Compound & Symmetry & Theory & Result \\
\hline
ScCu4Sn & F-43m, No. 216 & PET-OMat-S (machine-learned potential) & unit-cell volume 359.0 Å³; number of atoms in the cell 24; volume per atom 14.96 Å³ \\
Pd2CuIn & P4/mmm & DFT (PBEsol) & unit-cell volume (4 atoms) 59.80 Å³; volume per atom 14.95 Å³ \\
CuPt-ordered GaAlAs2 & - & DFT (PBEsol) & unit-cell volume (hexagonal axes) 273.2 Å³; number of formula units Z 3 \\
GeSi5 & Pmma, No. 51 & AM05 & unit-cell volume 245.6 Å³; number of formula units Z 2 \\
LuHfNb3W3O20 & Cmm2, No. 35 & r2SCAN+rVV10 & unit-cell volume (56 atoms) 730.8 Å³ \\
CsHgN3O6 & R3, No. 146 & DFT (PBEsol) & unit-cell volume (hexagonal axes) 509.8 Å³; number of formula units Z 3 \\
hcp Ir & P63/mmc & CHGNet 0.3.0 (machine-learned potential) & unit-cell volume 29.14 Å³; number of atoms in the cell 2 \\
TaGe & F-43m & DFT (r2SCAN) & unit-cell volume 196.5 Å³; number of atoms in the cell 8 \\
Cs2K2ZnSb2 & R-3m, No. 166 & hybrid DFT (HSE06) & unit-cell volume (hexagonal axes) 1015 Å³; number of atoms in the cell 21 \\
HfZr3O & Pm-3m & vdW-DF3-opt1 & unit-cell volume 90.93 Å³; number of formula units Z 1 \\
Ru2Al9 & P21/c, No. 14 & DFT (PBE) & unit-cell volume (22 atoms) 363.0 Å³ \\
Sn3GeTe4 & P2/c, No. 13 & DFT (PBEsol) & unit-cell volume 472.3 Å³; number of formula units Z 2 \\
Ta2Nb3VAsP5 & Cm, No. 8 & SevenNet-0 (machine-learned potential) & unit-cell volume (Z = 2) 384.1 Å³ \\
Mg2NaAlTe4 & I-42m, No. 121 & PET-OMAD-S (machine-learned potential) & unit-cell volume 537.7 Å³; number of formula units Z 2; volume per atom 33.61 Å³ \\
Sn2Ge2SeSTe2 & Pm, No. 6 & r2SCAN+rVV10 & unit-cell volume 217.2 Å³; number of formula units Z 1 \\
Ir3Ni & Fmmm, No. 69 & DFT (r2SCAN) & unit-cell volume (Z = 4) 215.2 Å³; volume per atom 13.45 Å³ \\